MgHfN₂ (space group R3̄m) | DFT (PBEsol) | third-law entropy at 298.15 K 70.56 J/(mol K)